Calculated properties

1. AlBa in P6₃/mmc: r2SCAN+rVV10 energy above the ground-state hull 28 meV/atom, energy of cohesion 3.23 eV per atom, DOS at E_F 0.32 per eV per atom, Sommerfeld parameter γ from the bare DOS at E_F 1.50 mJ/(mol K²), crystal density 3.26 g/cm³ [experiment: AlBa (phase not stated): density 3.924 g/cm³ (X-ray density)]